Computed values

Co1 F9 Ga2 [C2/m] was studied in r²SCAN+U, where its hull distance equals 37 meV atom⁻¹ and its mass density equals 3.80 g/cm^3.
Bi1 Ca1 La1 O6 Sr1 [Pc] was studied in DFT (r2SCAN), where its powder SHG coefficient equals 1.75 pm/V, its largest nonlinear optical coefficient d with fundamental and second harmonic polarised in the same direction equals 2.62 pm/V and its Miller coefficient equals 0.055 pm/V.
CaAcAl3O7 [P21] was studied in hybrid DFT (HSE06), where its computed minimum vertical gap between the valence and conduction bands equals 5.80 eV, its computed band gap including spin-orbit coupling equals 5.67 eV and its computed lowest direct bandgap including spin-orbit interaction equals 5.70 eV.
Within r²SCAN+rVV10, Pd3 Rb2 Se4 (001) [Fddd] (outermost layer Rb, subsurface 2 Se, from the bulk band edges) is found to have a CBM depth below vacuum of 2.71 eV.
Within optB88-vdW, Co3Al2Si3O12 [Ia-3d] is found to have a B$_{0}$ of 175 GPa.
Hg2 Rb1 Sc1 Te4 [I222] (sheared by +0.75% between the [010] and [100] axes) was studied in DFT (PBEsol), where its directional harmonic mean hole mass ⟨1/m$_{h}$*⟩⁻¹ equals 1.158 m₀, its strain energy E$_{s}$ equals 0.080 meV atom⁻¹ and its shear stress σ$_{s}$ equals 0.092 GPa.
Within vdW-DF2, Pd4 Sr1 Zn1 [Cmmm] is found to have a formation energy from the elements of -0.64 eV/atom.
Within DFT (r2SCAN), Cu3 Sb1 Te4 [I-42m] is found to have a DOS within ~0.2 eV of E$_{F}$ of 0.297 states/eV per atom.
Cl1 I2 Sc1 [C2/m] was studied in hybrid DFT (HSE06), where its computed minimum vertical gap between the valence and conduction bands equals 3.07 eV, its computed band gap including spin-orbit coupling equals 2.92 eV and its computed lowest direct bandgap including spin-orbit interaction equals 2.92 eV.
Within DFT (PBEsol), Al1 In1 Sb2 [P3m1] ((0001) biaxial strain, ε = -0.75%) is found to have a strain energy E$_{s}$ of 1.176 meV atom⁻¹ and a direction-averaged in-plane stress σ$_{ip}$ (positive for tension) of -0.800 GPa.
MgGeAs2 [I-42d] was studied in DFT (PBEsol), where its lowest zone-center optical phonon frequency (negative if imaginary) equals 62.80 cm^-1.
Within DFT (r2SCAN), Pt5 Sc1 [C2/m] is found to have a bare plasma frequency ω$_{pl}$ of 3.72 eV, a root mean square (RMS) electron velocity on the Fermi surface of 3.11 ×10⁵ m/s, a λ × ρ$_{0}$ of 12.9 ×10⁻¹⁶ Ω m², a lowest plasma frequency ω$_{p}$ of 3.14 eV, a max. plasma freq. of 4.25 eV and a ρλ product along the best axis of 10.9 ×10⁻¹⁶ Ω m².
Within r²SCAN+rVV10 shifted to the HSE06 gap, K4TlBr5 [Immm] is found to have a refractive index n along [100] at λ = 589 nm of 1.77, a RI at 589 nm (along b) of 1.81 and a n$_{c}$(589 nm) of 1.77.
Within r²SCAN+U, a neutral missing oxygen atom in O2 W1 [P4$_{2}$/mnm] (O-rich) is found to have an unrelaxed formation energy E$_{f}$ of 6.15 eV and a total moment difference (final − initial) of 0.0 μ_B.
Hf1 Mo3 S6 Te2 [P3m1] was studied in rev-vdW-DF2, where its formation energy from the elements equals -0.89 eV/atom.
Within r²SCAN+rVV10, cubic YSb(100) on hexagonal V$_{2}$AlC(10-10) is found to have an ideal work of separation of 1.25 J/m², a shortest nearest-neighbor distance across the interface of 2.58 Å and a junction contact potential of -0.28 eV.